We ran vdW-DF2 on monoclinic AlSrSiP₃ (P2₁) and found that its volume of the unit cell (Z = 2) is 303.0 Å³. We ran DFT-r2SCAN on trigonal Nb₃HfSi₂C₆ (P3m1) and found that its volume of the unit cell is 158.4 Å³, its number of atoms in the cell is 12 and its volume per atom is 13.20 Å³. When cubic PbZnNaSb (F4̄3m) is calculated with DFT-PBEsol, the unit cell volume (Z = 4) is 417.1 Å³ and the volume per atom is 26.07 Å³. When triclinic Sb₄Te₄Se₃S (P1) is calculated with DFT-HSE06 (remark: doubtful: this method may have relaxed the cell to another structure than the given one), the cell volume is 391.4 Å³ and the number of formula units Z is 1. We ran DFT-r2SCAN on orthorhombic NiYGe₂ (Cmcm) and found that its cell volume V (16 atoms) is 281.4 Å³. We ran HSE06+D3 on SiTe (Pnma) and found that its unit cell volume (Z = 4) is 200.6 Å³. When tetragonal InHg₂NaS₄ (I4̄2m) is calculated with r2SCAN+rVV10, the unit cell volume (Z = 2) is 413.9 Å³. When hexagonal MoC₂ (P6₂22) is calculated with PET-OMAD-S (machine-learned potential), the volume of the unit cell is 77.46 Å³ and the number of atoms in the cell is 9. We ran r2SCAN+rVV10 on Ir3S8 (R-3) and found that its conventional cell volume (hexagonal axes) is 544.8 Å³, its number of formula units Z is 3 and its volume per atom is 16.51 Å³. When orthorhombic ScLaTe₃ (Pnma) is calculated with DFT-r2SCAN, the conventional cell volume (Z = 4) is 642.4 Å³. When tetragonal Ga₄Sb₃Bi (P4̄m2) is calculated with PBE+D4, the conventional cell volume (Z = 1) is 238.5 Å³ and the volume per atom is 29.82 Å³. When tetragonal Ge₄Sn (I4̄m2) is calculated with PET-OMat-S (machine-learned potential), the conventional cell volume is 527.3 Å³ and the number of formula units Z is 4.